Computed values

At the DFT-r2SCAN level, Mg2Ir2Si (Immm) shows an elastic constant (C44) of 36.2 GPa, an elastic constant (C55) of 50.0 GPa and an elastic constant (C66) of 80.3 GPa.

At the DFT-HSE06 level, BeCr2O4 (Pnma) shows a theoretical least direct gap of 4.64 eV.

According to DFT-r2SCAN, Ag6IrF12 (R-3) has a states at Fermi level with spin-orbit coupling of 0.38 per eV per atom.

At the r²SCAN+U level, V2O3F (Amm2) shows a nearest neighbours (V–O) of 1.73 Å and a nearest neighbours (V–F) of 1.99 Å.

According to DFT-r2SCAN, TaVRu2 (P4/mmm) has an absorption of a small sphere in water (400 to 700 nm) of 7.3 μm²/μm³ and an absorption of a small sphere in water (700 to 1350 nm) of 3.5 μm²/μm³.

At the DFT-r2SCAN level, EuCuGa2 (Cmcm) shows an electrons per atom (filled shells, Ga 4s) of 1.1, a band centre from the Fermi level (filled shells, Ga 4s) of -6.30 eV, an electrons per atom (filled shells, Ga 4p) of 2.2 and a band centre from the Fermi level (filled shells, Ga 4p) of -2.77 eV.

At the r²SCAN+rVV10 level, NaBr(100) on top of SrSi6N8(100) shows a work of separation of 0.582 J/m², a shortest distance across of 2.27 Å and an interface dipole of -1.06 eV.

At the PBE0 level, a defect pair of C on the Si site and an interstitial Cu atom in α-quartz SiO2 (remark: C_Si–Cu_i can rearrange into a lower defect) shows a binding energy (positive if they attract) (C_Si(0) + Cu_i(+2) → C_Si–Cu_i(+2)) of 0.74 eV and a binding energy (positive if they attract) (C_Si(0) + Cu_i(+1) → C_Si–Cu_i(+1)) of 0.26 eV.

According to PET-OMat-S (machine-learned potential), Cs2VF4(001) (I4/mmm) (14.6 Å film) (remark: not the ground state) has a surface energy of 0.07 J/m2.

According to phonons alone in r²SCAN, at 300 K, BaSn2 (P63/mmc) has a mean free path of electrons at 300 K in r2SCAN of 5.8 nm.

According to DFT-r2SCAN, Er2Y5Pd2Te2 (Imm2) has a mean on site force constant (Er) of 81 N/m, a mean on site force constant (Y) of 79 N/m, a mean on site force constant (Pd) of 62 N/m and a mean on site force constant (Te) of 94 N/m.

At the DFT-r2SCAN level, Hf3ZrC3N (Cm) shows a density of states within about 0.4 eV of the Fermi level of 0.153 states/eV per atom.